## Hf2CP in P-3m1
r2SCAN meta-GGA results
unit cell volume (Z = 1): 60.66 Å³
volume per atom: 15.16 Å³

## Sc2Cs3I9 in P63/mmc
r²SCAN+rVV10 results
cell volume V (Z = 2): 1198 Å³

## ErCrO4 in I41/amd
r2SCAN meta-GGA results
unit cell volume: 307.2 Å³
number of formula units Z: 4

## TaO2At in Cmcm
rVV10 results
conventional cell volume (Z = 4): 325.6 Å³

## AlGaTi2 in Pmmm
DFT (PBE) results
unit cell volume: 63.90 Å³
number of formula units Z: 1
volume per atom: 15.97 Å³

## SnIn4Sb2Se in Aem2
r2SCAN meta-GGA results
conventional cell volume: 1097 Å³
number of formula units Z: 4

## Co2Sc in P63/mmc
r2SCAN meta-GGA results
unit cell volume: 165.0 Å³
number of atoms in the cell: 12
volume per atom: 13.75 Å³

## antiperovskite InLa3O
SevenNet-l3i5 (machine-learned potential) results
unit-cell volume: 133.8 Å³
number of formula units Z: 1
volume per atom: 26.75 Å³